{"compound": "orthorhombic Hf3NbRu3Co intermetallic", "space_group": "Amm2, no. 38", "method": "GGA-PBEsol", "formation energy [eV per atom]": -0.54}
{"compound": "LuAgSn", "space_group": "P63mc", "method": "r²SCAN", "formation energy [eV per atom]": -0.55}
{"compound": "monoclinic cesium sodium indium bromide Cs3NaIn2Br6", "space_group": "C2/m, no. 12", "method": "r2SCAN+rVV10", "formation energy [eV per atom]": -1.50}
{"compound": "Ni3PdInBi", "space_group": "P-6m2", "method": "HSE", "formation energy [eV per atom]": -0.02}
{"compound": "tetragonal strontium barium hafnium oxide SrBaHf2O6", "space_group": "P4/mmm, no. 123", "method": "SevenNet-l3i5 (machine-learned potential)", "formation energy [eV per atom]": -3.38}
{"compound": "monoclinic calcium copper manganese telluride CaCuMnTe3", "space_group": "P21/m, no. 11", "method": "r2SCAN+rVV10", "formation energy [eV per atom]": -0.78}
{"compound": "tetragonal ZnCuAgSiTe4", "space_group": "I-4, no. 82", "method": "PET-MAD-S 1.6 (machine-learned potential)", "formation energy [eV per atom]": -0.22}
{"compound": "orthorhombic cesium mercury tin sulfide Cs2HgSn3S8", "space_group": "P212121, no. 19", "method": "HSE06, corrected for spin-orbit coupling", "formation energy [eV per atom]": -0.70}